[PET-OMAD-S (machine-learned potential)] InGa2SbAs2 (P3m1): unit cell volume (6 atoms) = 159.1 Å³, volume per atom = 26.52 Å³
[DFT-r2SCAN] BaInGe2 (Pnma): unit cell volume (Z = 4) = 451.0 Å³
[DFT-PBEsol] Ge3Si7 (I-4m2): unit cell volume = 416.1 Å³, number of atoms in the cell = 20
[PBE+D3(BJ)] W4Se5Te3 (Cm): unit cell volume = 518.3 Å³, number of atoms in the cell = 24
[DFT (LDA)] InGa2AlSb4 (Cm): unit cell volume = 465.7 Å³, number of formula units Z = 2
[PBE+U] InCu2VF7 (Imma): unit cell volume = 629.6 Å³, number of formula units Z = 4
[DFT-r2SCAN] K2BeF4 (Pnma): unit cell volume = 401.0 Å³, number of formula units Z = 4, volume per atom = 14.32 Å³
[MACE-MPA-0 (machine-learned potential)] YIr2Ga2 (I4/mmm): unit cell volume = 180.6 Å³, number of atoms in the cell = 10
[HSE03] CaNi4S4O4 (C2/m): unit cell volume (Z = 2) = 355.0 Å³
[DFT-PBEsol] BaRhCoP2 (I-4m2): unit cell volume (10 atoms) = 181.5 Å³
[DFT-HSE06] Y2PBi (P4/nmm): unit cell volume = 243.3 Å³, number of atoms in the cell = 8
[DFT-r2SCAN] Nb5Cu2Si (I4/mcm): unit cell volume = 507.5 Å³, number of atoms in the cell = 32
[SevenNet-0 (machine-learned potential)] hcp tin: unit cell volume = 55.94 Å³, number of atoms in the cell = 2
[revTPSS] NaAsS2 (P21/c): unit cell volume = 380.8 Å³, number of atoms in the cell = 16
[DFT-r2SCAN] Sr4CuO5 (Immm): unit cell volume (20 atoms) = 312.2 Å³, volume per atom = 15.61 Å³
[DFT-r2SCAN] BaPbZr2O6 (P4/mmm): unit cell volume (10 atoms) = 146.3 Å³, volume per atom = 14.63 Å³
[DFT-r2SCAN] ScZrMn3Co (Amm2): unit cell volume (24 atoms) = 373.0 Å³
[DFT-r2SCAN] Mo2GaC MAX phase (P63/mmc): unit cell volume = 105.9 Å³, number of atoms in the cell = 8
[r2SCAN+rVV10] ScMnInBi3 (P4/mbm): unit cell volume (Z = 4) = 610.6 Å³, volume per atom = 25.44 Å³
[SevenNet-l3i5 (machine-learned potential)] Hf3Zr3AlPb (R-3): unit cell volume (hexagonal axes, 48 atoms) = 1033 Å³
[DFT-PBE] ErRh2Si (Cmcm): unit cell volume (Z = 4) = 281.3 Å³, volume per atom = 17.58 Å³
[r2SCAN+rVV10] BiTiSbO6 (P312): unit cell volume (Z = 1) = 116.5 Å³
[GFN1-xTB (tight binding)] Al5PAs3Sb (Cm): unit cell volume (20 atoms) = 443.5 Å³
[DFT-r2SCAN] Hf4PtPd (P4/mmm): unit cell volume = 115.6 Å³, number of formula units Z = 1
[DFT-PBE] Ta3ReB4 (Pmm2): unit cell volume (8 atoms) = 88.08 Å³
[DFT-r2SCAN] HgTe (F-43m): unit cell volume (8 atoms) = 284.6 Å³
[DFT-r2SCAN] Pd3CuZn6 (P21/m): unit cell volume = 273.6 Å³, number of atoms in the cell = 20
[DFT-r2SCAN] BaCaCu2P2 (P-3m1): unit cell volume = 124.0 Å³, number of formula units Z = 1
[rVV10] InGaTeS2 (Cmc21): unit cell volume (Z = 4) = 528.1 Å³
[DFT-PBE] η-AuSn4 (Ccce): unit cell volume (20 atoms) = 527.2 Å³
[DFT-PBEsol] Ti4IrCu3 (P4/mmm): unit cell volume = 113.0 Å³, number of formula units Z = 1, volume per atom = 14.13 Å³
[DFT (LDA)] delafossite ScCuO2 (R-3m): unit cell volume (hexagonal axes, 12 atoms) = 145.5 Å³